DFT results

r2SCAN with HSE06 band edges predicts that the Co_Rh defect in delafossite CuRhO2 [R-3m] (defect formation energy minimized over growth conditions) has a ΔEf(q = 0) with the Fermi energy at the VBM of 0.18 eV and a ΔEf(q = -1) with the Fermi energy at the VBM of 1.65 eV.
r2SCAN+rVV10 with HSE06 band edges gives the Sr_Ag defect in wurtz-kesterite Ag2CdSnS4 (at (0, 0.16, 0) on Wyckoff site 2a, growth optimized to form this defect) a ΔEf(q = +1) with the Fermi energy at the VBM of 0.01 eV, a ΔEf(q = 0) with the Fermi energy at the VBM of 1.57 eV and a ΔEf(q = -1) with the Fermi energy at the VBM of 3.45 eV.
r2SCAN with HSE06 band edges predicts that the Ga_N defect in La2GaN3 [C2/c] (defect on 4e at 0, 0.99, 0.25, at the chemical potentials of the phases the host would decompose to) (remark: further charges may be stable) has a ΔEf(q = +4) with the Fermi energy at the VBM of -1.27 eV, a ΔEf(q = +3) with the Fermi energy at the VBM of 0.49 eV, a ΔEf(q = +2) with the Fermi energy at the VBM of 1.58 eV, a ΔEf(q = +1) with the Fermi energy at the VBM of 3.02 eV, a ΔEf(q = 0) with the Fermi energy at the VBM of 4.48 eV and a ΔEf(q = -1) with the Fermi energy at the VBM of 6.26 eV.
r2SCAN with HSE06 band edges predicts that the N_O defect in Hf3GeO8 [I-42m] (most favourable growth environment for this defect, position 8i, (x, y, z) = (0.21, 0.21, 0.41)) has a ΔEf(q = +3) with the Fermi energy at the VBM of -1.46 eV, a ΔEf(q = 0) with the Fermi energy at the VBM of 3.19 eV and a ΔEf(q = -1) with the Fermi energy at the VBM of 4.95 eV.
r2SCAN+rVV10 with HSE06 band edges gives the V_Hg defect in HgInAsSe [R3m] (defect formation energy minimized over growth conditions) (remark: further charges may be stable) a ΔEf(q = +2) with the Fermi energy at the VBM of 2.30 eV, a ΔEf(q = -1) with the Fermi energy at the VBM of 2.01 eV and a ΔEf(q = -2) with the Fermi energy at the VBM of 2.33 eV.
r2SCAN with HSE06 band edges gives Ru vacancy in RuTe2 [Pa-3] (in the growth that favours it most) (remark: further charges may be stable) a ΔEf(q = +2) with the Fermi energy at the VBM of 0.17 eV, a ΔEf(q = +1) with the Fermi energy at the VBM of 0.65 eV, a ΔEf(q = 0) with the Fermi energy at the VBM of 1.35 eV, a ΔEf(q = -1) with the Fermi energy at the VBM of 2.29 eV and a ΔEf(q = -2) with the Fermi energy at the VBM of 3.26 eV.
r2SCAN with HSE06 band edges predicts that the V_H defect in In(SeO3)(OH) [P-1] (most favourable growth environment for this defect, position 2i, (x, y, z) = (0.16, 0.24, 0.39)) has a ΔEf(q = +3) with the Fermi energy at the VBM of 1.13 eV, a ΔEf(q = +2) with the Fermi energy at the VBM of 0.35 eV, a ΔEf(q = +1) with the Fermi energy at the VBM of 0.77 eV, a ΔEf(q = 0) with the Fermi energy at the VBM of 1.89 eV and a ΔEf(q = -1) with the Fermi energy at the VBM of 3.88 eV.
r2SCAN with HSE06 band edges gives the C_P defect in beta-CdP2 [P4_32_12] (8b site (0.02, 0.02, 0.63), under growth conditions most favorable to the defect) a ΔEf(q = +1) with the Fermi energy at the VBM of 2.12 eV, a ΔEf(q = 0) with the Fermi energy at the VBM of 2.59 eV and a ΔEf(q = -1) with the Fermi energy at the VBM of 3.21 eV.
r2SCAN with HSE06 band edges predicts that interstitial H in Cu2Ga2Se3S [C2] (in the growth that favours it most) has a ΔEf(q = +1) with the Fermi energy at the VBM of 1.10 eV and a ΔEf(q = -1) with the Fermi energy at the VBM of 3.14 eV.
r2SCAN+rVV10 with HSE06 band edges predicts that the V_Al defect in Ba2AlSbSe5 [Cmc2_1] (defect formation energy minimized over growth conditions) (remark: further charges may be stable) has a ΔEf(q = +1) with the Fermi energy at the VBM of 0.71 eV, a ΔEf(q = -1) with the Fermi energy at the VBM of 1.97 eV, a ΔEf(q = -2) with the Fermi energy at the VBM of 2.49 eV and a ΔEf(q = -3) with the Fermi energy at the VBM of 3.18 eV.
r2SCAN with HSE06 band edges gives the Al_Si defect in BaSc2Si3O10 [P2_1/m] (Wyckoff position 2e (0.43, 0.25, 0.01), at the chemical potential limit most favorable to the defect) (remark: further charges may be stable) a ΔEf(q = 0) with the Fermi energy at the VBM of 1.93 eV and a ΔEf(q = -1) with the Fermi energy at the VBM of 3.23 eV.
r2SCAN with HSE06 band edges gives the La_Sr defect in Sr3W2O9 [C2/c] (Wyckoff position 4e (0, 0.24, 0.25), at the chemical potential limit most favorable to the defect) (remark: further charges may be stable) a ΔEf(q = +1) with the Fermi energy at the VBM of -3.50 eV, a ΔEf(q = 0) with the Fermi energy at the VBM of 0.21 eV and a ΔEf(q = -1) with the Fermi energy at the VBM of 5.12 eV.
r2SCAN with HSE06 band edges gives Ge vacancy in Cu2CdGeTeS3 [Cm] (in the growth that favours it most) a ΔEf(q = +2) with the Fermi energy at the VBM of 1.85 eV, a ΔEf(q = +1) with the Fermi energy at the VBM of 2.40 eV, a ΔEf(q = -1) with the Fermi energy at the VBM of 3.95 eV and a ΔEf(q = -2) with the Fermi energy at the VBM of 4.50 eV.
r2SCAN with HSE06 band edges gives the Cl_O defect in thoreaulite (SnTa2O6) (Wyckoff site 8f, x = 0.07, y = 0.08, z = 0.59, optimal growth conditions for forming this defect) a ΔEf(q = 0) with the Fermi energy at the VBM of 2.69 eV and a ΔEf(q = -1) with the Fermi energy at the VBM of 5.29 eV.
r2SCAN with HSE06 band edges predicts that the Ge_As defect in Ba3As2P4O16 [C2/c] (defect formation energy minimized over growth conditions) has a ΔEf(q = 0) with the Fermi energy at the VBM of 2.22 eV and a ΔEf(q = -1) with the Fermi energy at the VBM of 4.41 eV.
r2SCAN+rVV10 with HSE06 band edges gives O on P's site in CuIn3P2Te2 [P-4m2] (in the growth that favours it most) (remark: further charges may be stable) a ΔEf(q = 0) with the Fermi energy at the VBM of 2.63 eV and a ΔEf(q = -1) with the Fermi energy at the VBM of 2.86 eV.